Calculated properties

1. C4F12P2 (P-1, no. 2), 1.5 GPa: PET-MAD-S 1.6+D3(BJ) (machine-learned potential) (remark: without LO-TO splitting) highest zone-center phonon frequency 1184 cm-1